Calculated properties

Task: estimate the r²SCAN + SOC result for Hf2TeS6 (C2/m) (remark: The undoped crystal's own electrons and holes change the coefficient by 10 μV/K or more up to 10¹⁸ per cm³ at 900 K, and the second set's often at heavier doping and lower temperature too. Those values hang on the gap, and on giving electrons and holes the same relaxation time. r2SCAN usually makes a gap too narrow. HSE06 gives these bands a gap of 1.75 eV).
Answer: intrinsic σ/τ along the most conductive axis at 900 K 0.0054 ×10¹⁸ per Ω m s, intrinsic conductivity per relaxation time σ/τ at 900 K along the second most conductive axis 0.0027 ×10¹⁸ per Ω m s and intrinsic conductivity per relaxation time σ/τ at 900 K along the least conductive axis 0.00063 ×10¹⁸ per Ω m s

Q: What does PBEsol give for Pt$_{2}$PuSi$_{2}$ (P4/nmm) ((001) in-plane biaxial strain of +0.5%) (remark: not the ground state)?
A: The average volume per atom is 17.2 Å³/atom.

Q: What does r²SCAN0 give for Rh substituting for Ge in GeS2 (I-42d) (1 in 10)?
A: The calculated HOMO-LUMO gap is 1.327 eV, the total spin moment per cell is 1 μB and the maximum local spin moment is 0.532 μB.

Task: estimate the PBEsol result for rock-salt YN (Fm-3m) (-3% uniaxial strain along [001]).
Answer: softest optical mode frequency at q = 0 (negative if unstable) 116.9 cm⁻¹